| Formula | Symmetry | Case | Functional | Largest Si–ligand distance in the first coordination shell [Å] | (010) out-of-plane strain [%] |
|---|---|---|---|---|---|
| SiSn | Fmmm | +1.6% biaxial strain in the (010) plane | r²SCAN | 2.637 | -1.348 |